Calculated properties

Ca-Mg-Bi compound CaMg2Bi2 (space group P-3m1, no. 164)
functional: PET-OMAD-S (machine-learned potential)
conventional cell volume (Z = 1): 147.2 Å³
volume per atom: 29.45 Å³

Al-Ta-W compound AlTa4W5 (space group P4/mmm, no. 123)
functional: r2SCAN
conventional cell volume: 165.8 Å³
number of formula units Z: 1

lead calcium ruthenium oxide (PbCaRuO4) (space group I4mm, no. 107)
functional: MACE-MPA-0 (machine-learned potential)
conventional cell volume (Z = 2): 191.1 Å³
volume per atom: 13.65 Å³

η-AuSn4 (space group Ccce, no. 68)
functional: PBE
conventional cell volume: 525.8 Å³
number of atoms in the cell: 20
volume per atom: 26.29 Å³

ordered SnS1.5Te0.5 (space group Imm2, no. 44)
functional: PBE
conventional cell volume: 649.2 Å³
number of atoms in the cell: 24

strontium ruthenium tin oxide (Sr2RuSnO6) (space group I4/m, no. 87)
functional: LDA
remark: not the ground state
conventional cell volume: 244.8 Å³
number of formula units Z: 2
volume per atom: 12.24 Å³

Li4TaCo3O8 (space group R-3m)
functional: PBEsol
conventional cell volume (hexagonal axes): 430.9 Å³
number of formula units Z: 3
volume per atom: 8.977 Å³

scandium tin boride (Sc2SnB2) (space group P-6m2, no. 187)
functional: r2SCAN
conventional cell volume: 75.10 Å³
number of formula units Z: 1
volume per atom: 15.02 Å³

Cs-Rb-Pt compound CsRbPt (space group P63/mmc, no. 194)
functional: r2SCAN+rVV10
conventional cell volume: 204.4 Å³
number of formula units Z: 2

Mg3ZnGe2O8 (space group R-3m, no. 166)
functional: AM05
conventional cell volume (hexagonal axes): 434.5 Å³
number of formula units Z: 3
volume per atom: 10.34 Å³

Cd2HgSe2Te (space group Imm2)
functional: PBEsol+D3
conventional cell volume (Z = 2): 347.1 Å³

Mn2(NH3)(NH2)N (space group P-1)
functional: r2SCAN+rVV10
conventional cell volume (Z = 2): 164.2 Å³

scandium platinum phosphide (ScPtP) (space group Pnma, no. 62)
functional: r2SCAN
conventional cell volume (12 atoms): 189.5 Å³
volume per atom: 15.79 Å³

strontium yttrium oxide (Sr2Y2O5) (space group C2/m, no. 12)
functional: MACE-MPA-0 (machine-learned potential)
conventional cell volume (Z = 2): 296.7 Å³

NaRhH6 (space group Amm2)
functional: r2SCAN
conventional cell volume (Z = 2): 152.2 Å³

Mg4Sn3SiP8 (space group P3m1, no. 156)
functional: PBE
conventional cell volume: 394.5 Å³
number of atoms in the cell: 16